Calculated properties

crystal	symmetry	theory	Re(ε) at 633 nm	ε_2 at 633 nm
SrCuGe	Imm2	DFT-r2SCAN	6.6	16
Mg13Ga3	Amm2	DFT-r2SCAN	-33	17